- orthorhombic KLuHf<sub>2</sub>Se<sub>6</sub> in Amm2, no. 38: DFT (PBEsol) unit-cell volume 557.2 Å³, number of atoms in the cell 20, volume per atom 27.86 Å³
- trigonal NiTeSe in P3m1, no. 156: PBE+D3(BJ) unit-cell volume (3 atoms) 57.91 Å³